We ran r2SCAN+rVV10 with HSE06 band edges on CoGa(111)/AlAs(111)A, coincidence cell 2 (remark: this method failed a lab check: a barrier's change between two metals on one substrate) and found that its electron barrier is 0.899 eV and its hole barrier is 1.08 eV.
We ran r2SCAN with HSE06 band edges on a MgAu/Si(111) Schottky contact (remark: this method failed its lab check) and found that its electron barrier is 0.66 eV and its hole barrier is 0.46 eV.
We ran r2SCAN+rVV10 with HSE06 band edges on Pt(110)/CuInS2(110) (remark: this method failed a lab check: a barrier's change between two metals on one substrate) and found that its electron barrier is 0.123 eV and its hole barrier is 1.07 eV.
We ran r2SCAN with HSE06 band edges on YNi on α-Ga2O3(0001) (remark: this method failed its lab check) and found that its electron barrier is 0.05 eV and its hole barrier is 4.57 eV.
When TaO2(100)/SiO2(101) [P4_12_12] is calculated with r2SCAN+rVV10 with HSE06 band edges (remark: this method failed a lab check: a barrier's change between two metals on one substrate), the electron barrier is 2.30 eV and the hole barrier is 5.25 eV.
We ran r2SCAN with HSE06 band edges on a VNi2Ga/AlGaAs2(001) Schottky contact (remark: this method failed its lab check) and found that its electron barrier is 0.73 eV and its hole barrier is 1.01 eV.
We ran r2SCAN+rVV10 with HSE06 band edges on AcH2(111)/GeS(001) (remark: this method failed a lab check: a barrier's change between two metals on one substrate) and found that its electron barrier is 0.94 eV and its hole barrier is 0.75 eV.
When a TiSi2/Si(100) Schottky contact, with segregated B is calculated with r2SCAN with HSE06 band edges (remark: this method failed its lab check), the electron barrier is 0.60 eV and the hole barrier is 0.52 eV.
We ran r2SCAN with HSE06 band edges on a Ti/AlP(001) Schottky contact (remark: this method failed a lab check: a barrier's change between two contacts on one III–V crystal; this method failed a lab check: a barrier's change between two nitrides or other such compounds on Si or Ge) and found that its electron barrier is 0.42 eV and its hole barrier is 1.83 eV.
When a Cr3Si/Si(100) Schottky contact, with segregated Cl is calculated with r2SCAN with HSE06 band edges (remark: this method failed its lab check), the electron barrier is 0.57 eV and the hole barrier is 0.54 eV.
When a Nb3Te/Si(100) Schottky contact is calculated with r2SCAN with HSE06 band edges (remark: this method failed its lab check), the electron barrier is 0.48 eV and the hole barrier is 0.64 eV.
We ran r2SCAN+rVV10 with HSE06 band edges on Ir(100)/NiO(100) (remark: this method failed a lab check: a barrier's change between two metals on one substrate) and found that its electron barrier is 2.81 eV and its hole barrier is 1.82 eV.
We ran r2SCAN+rVV10 with HSE06 band edges on Fm-3m Cu(100) on R-3m B6P(10-11), fit 2 (remark: this method failed a lab check: a barrier's change between two metals on one substrate) and found that its electron barrier is 1.57 eV and its hole barrier is 1.63 eV.
We ran r2SCAN+rVV10 with HSE06 band edges on TaMoN(001)/AlSb(100) (remark: this method failed a lab check: a barrier's change between two metals on one substrate) and found that its electron barrier is 1.03 eV and its hole barrier is 0.53 eV.
We ran r2SCAN with HSE06 band edges on an IrSi/Si(100) Schottky contact, with segregated Se (remark: this method failed its lab check) and found that its electron barrier is 0.47 eV and its hole barrier is 0.65 eV.
When SrMg(111)/trigonal La2O3(0001) is calculated with r2SCAN+rVV10 with HSE06 band edges (remark: this method failed a lab check: a barrier's change between two metals on one substrate), the electron barrier is 0.95 eV and the hole barrier is 4.33 eV.
We ran r2SCAN with HSE06 band edges on a V3B2/diamond(111) Schottky contact (remark: this method failed its lab check) and found that its electron barrier is 3.86 eV and its hole barrier is 1.44 eV.
We ran r2SCAN+rVV10 with HSE06 band edges on NbAu2(11-20)/MoO3(100) (remark: this method failed a lab check: a barrier's change between two metals on one substrate) and found that its electron barrier is 0.24 eV and its hole barrier is 2.96 eV.
When ScAl3(111)/HfS2(0001) is calculated with r2SCAN+rVV10 with HSE06 band edges (remark: this method failed a lab check: a barrier's change between two metals on one substrate), the electron barrier is 0.27 eV and the hole barrier is 1.57 eV.
We ran r2SCAN+rVV10 with HSE06 band edges on NbAs(103)/rhombohedral LaAlO3(11-20) (remark: this method failed a lab check: a barrier's change between two metals on one substrate) and found that its electron barrier is 1.70 eV and its hole barrier is 3.54 eV.
When YSb(100)/monoclinic HfZrO4(001) [ferroelectric hafnia (100)] is calculated with r2SCAN+rVV10 with HSE06 band edges (remark: this method failed a lab check: a barrier's change between two metals on one substrate), the electron barrier is 1.11 eV and the hole barrier is 4.61 eV.
When RuO2 on AlN(10-10) is calculated with r2SCAN with HSE06 band edges (remark: this method failed its lab check), the electron barrier is 3.04 eV and the hole barrier is 2.57 eV.
When monolayer WSSe (Se side down) on NbS2 is calculated with r2SCAN+rVV10 with HSE06 band edges (remark: this method failed a lab check: a barrier's change between two contacts, against spectra), the electron barrier is 1.99 eV and the hole barrier is -0.0629 eV.
We ran r2SCAN+rVV10 with HSE06 band edges on Pt(111)/ferroelectric orthorhombic HfO2(110), coincidence cell 2 (remark: this method failed a lab check: a barrier's change between two metals on one substrate) and found that its electron barrier is 3.16 eV and its hole barrier is 2.88 eV. When Pt on HfO2 is measured, the Schottky barrier for electrons is 3.3 eV (film, from band gap minus valence band offset, XPS) and the Schottky barrier for holes is 2.8 eV (film, 298 K, insulator valence band top to Pt Fermi level, XPS valence band spectra).